First-principles data

formula & symmetry & theory & remark & ΔE_F* (r2SCAN) [eV] \\
\hline
TbNi3Cu2 & P6/mmm & r2SCAN meta-GGA & −1.64 eV and −2.08 eV on other faces & -2.725 \\